Simulation summary

Compound  Case  Theory  ΔE_H* (r2SCAN) [eV]  CO adsorption energy (r2SCAN) [eV]  Atomic hydrogen adsorption energy minus CO adsorption energy from the r²SCAN meta-GGA [eV]
purple plague (AuAl2)  (111) slab  r2SCAN meta-GGA  -0.272  -0.87  0.60